* monoclinic Fe2Rb8O7 [P2_1/c, #14]: r2SCAN+U ⟨V_Bader⟩(Rb) 26.9 Å^3, ⟨V_Bader⟩(Fe) 9.9 Å^3, ⟨V_Bader⟩(O) 18.7 Å^3